First-principles data

crystal, symmetry, functional, remark, result
NpNiPb2O8, Cmmm, r²SCAN+U, -, energy above the convex hull 46 meV per atom; crystal density 8.64 g cm⁻³; formation energy E_f calculated with spin–orbit coupling (SOC) -1.719 eV per atom
Tm2PrRb3Te6, C2/m, r²SCAN+rVV10, 4f levels left out, energy above the convex hull 4 meV per atom; crystal density 5.61 g cm⁻³
Pd3Li2O4, Immm, r2SCAN, -, energy above the convex hull 63 meV per atom; cohesive energy 4.03 eV per atom; crystal density 6.61 g cm⁻³
In2SnTeO8, Cmmm, r2SCAN, -, energy above the convex hull 49 meV per atom; cohesive energy 4.36 eV per atom; crystal density 6.75 g cm⁻³; formation energy E_f calculated with spin–orbit coupling (SOC) -1.595 eV per atom
WHfK2O6, Fm-3m, r2SCAN, -, energy above the convex hull 12 meV per atom; cohesive energy 6.10 eV per atom; crystal density 6.89 g cm⁻³; formation energy E_f calculated with spin–orbit coupling (SOC) -2.782 eV per atom
AlSrH4I, C2/m, r2SCAN, -, energy above the convex hull 34 meV per atom; cohesive energy 2.89 eV per atom; crystal density 3.17 g cm⁻³; formation energy E_f calculated with spin–orbit coupling (SOC) -0.606 eV per atom
Cs2YAgAt6, Fm-3m, r²SCAN+rVV10, -, energy above the convex hull 34 meV per atom; crystal density 6.17 g cm⁻³; formation energy E_f calculated with spin–orbit coupling (SOC) -1.076 eV per atom
C18H6S3, P21, r²SCAN+rVV10, -, energy above the convex hull 205 meV per atom; cohesive energy 5.87 eV per atom; crystal density 1.78 g cm⁻³
Ag2NaAsCl6, R3, r²SCAN+rVV10, -, energy above the convex hull 62 meV per atom; cohesive energy 2.84 eV per atom; crystal density 3.72 g cm⁻³
HgTlLi2F8, I-4m2, r2SCAN, -, energy above the convex hull 46 meV per atom; cohesive energy 3.19 eV per atom; crystal density 5.96 g cm⁻³; formation energy E_f calculated with spin–orbit coupling (SOC) -2.118 eV per atom
PdCu2F8, P21/c, r²SCAN+U, -, energy above the convex hull 31 meV per atom; crystal density 4.69 g cm⁻³
Sr3TiNb4O15, Pc, r2SCAN, -, energy above the convex hull 39 meV per atom; cohesive energy 6.57 eV per atom; crystal density 4.96 g cm⁻³
Al2SrBa2Sb4, C2/m, r²SCAN+rVV10, -, energy above the convex hull 15 meV per atom; cohesive energy 3.70 eV per atom; crystal density 4.99 g cm⁻³; formation energy E_f calculated with spin–orbit coupling (SOC) -0.916 eV per atom
TaK2F7, Pnma, r2SCAN, -, energy above the convex hull 11 meV per atom; cohesive energy 5.04 eV per atom; crystal density 4.03 g cm⁻³; formation energy E_f calculated with spin–orbit coupling (SOC) -3.460 eV per atom
PuRb2O3, C2/m, r2SCAN, -, energy above the convex hull 0.0 meV per atom; cohesive energy 4.68 eV per atom; crystal density 6.79 g cm⁻³; formation energy E_f calculated with spin–orbit coupling (SOC) -2.494 eV per atom
C10H8Br2Cl2N2Pt, P-1, r²SCAN+rVV10, -, energy above the convex hull 288 meV per atom; cohesive energy 4.78 eV per atom; crystal density 3.03 g cm⁻³; formation energy E_f calculated with spin–orbit coupling (SOC) -0.090 eV per atom
CsKSb2O4, C2, r2SCAN, -, energy above the convex hull 21 meV per atom; cohesive energy 3.87 eV per atom; crystal density 4.39 g cm⁻³; formation energy E_f calculated with spin–orbit coupling (SOC) -1.615 eV per atom
Bi2Ca2KCs, P4mm, r²SCAN+rVV10, -, energy above the convex hull 14 meV per atom; cohesive energy 2.76 eV per atom; crystal density 4.36 g cm⁻³; formation energy E_f calculated with spin–orbit coupling (SOC) -0.867 eV per atom
Sr2CuO2Br, R-3m, r2SCAN, -, energy above the convex hull 0.0 meV per atom; cohesive energy 4.70 eV per atom; crystal density 4.36 g cm⁻³
C18H20CuN2O10S2, P-1, r²SCAN+rVV10, -, energy above the convex hull 219 meV per atom; cohesive energy 4.83 eV per atom; crystal density 1.81 g cm⁻³
BaFeBP2O9, P-1, r²SCAN+U, -, energy above the convex hull 23 meV per atom; crystal density 3.97 g cm⁻³
SnCs2P2, Ibam, r²SCAN+rVV10, -, energy above the convex hull 9 meV per atom; cohesive energy 2.95 eV per atom; crystal density 4.05 g cm⁻³; formation energy E_f calculated with spin–orbit coupling (SOC) -0.530 eV per atom
Sr2BaTeO6, P21/c, r2SCAN, -, energy above the convex hull 78 meV per atom; cohesive energy 4.98 eV per atom; crystal density 5.60 g cm⁻³; formation energy E_f calculated with spin–orbit coupling (SOC) -2.475 eV per atom
BaCa2CoF8, P2/m, r²SCAN+U, -, energy above the convex hull 102 meV per atom; crystal density 4.16 g cm⁻³